Computed values

Within GGA-PBEsol, AlInCdO₄ in No. 74 is found to have a lowest optical phonon at the zone centre (negative if imaginary) of 105.2 cm⁻¹, a mean electronic relative permittivity of 4.472, a mean lattice thermal conductivity at 300 K of 12.51 W/(m K), a mean lattice thermal conductivity at 300 K with a single isotope of each element of 12.66 W/(m K) and a long-wavelength refractive index (mean over directions) of 2.115.

PtMgSr in No. 129 was studied in r²SCAN, where its mean Bader charge (Sr) equals 1.30 e, its mean Bader charge (Mg) equals 1.47 e and its mean Bader charge (Pt) equals -2.78 e.

SnMgBaTe₃ in No. 11 was studied in r2SCAN+rVV10 (remark: without LO-TO splitting), where its top optical phonon equals 292 cm⁻¹.

Within r²SCAN, Pt₂Ru₃Y₈ in No. 65 is found to have a unscreened plasma energy of free electrons of 2.90 eV, a least unscreened plasma energy over polarisations of 2.62 eV, a lowest plasmon of 11.83 eV, a sunlight absorbed by an opaque piece of 45 %, a daylight through a 10 nm film of 27 % and a width of hyperbolic range of 0.00 eV.

Within r2SCANh, Ga4Al2P4S3 in Cmc21 (remark: without LO-TO splitting) is found to have a top optical phonon of 522 cm⁻¹.

OsNa₅O₆ in No. 12 was studied in r²SCAN, where its electron density of states mass equals 6.1 m_e, its effective density of conduction states at 300 K equals 3.8e+20 per cm³, its distance to the next conduction band of its spin equals 0.02 eV, its hole mass equals 6.1 m_e, its hole density of states mass equals 9.8 m_e and its effective density of valence states at 300 K equals 7.8e+20 per cm³.

Al₂PbS₄ in No. 66 (at 300 K) was studied in r²SCAN, where its cubic forces at classical thermal displacements percent of harmonic equals 16, its four phonon percent of heat carrying phonons scattering equals 24 and its tunnelling percent of conductivity equals 16.

Rb2NaU2O7 in Cmcm was studied in r2SCAN+U, where its net spin moment (with spin-orbit coupling) equals 0.94 μB per formula unit.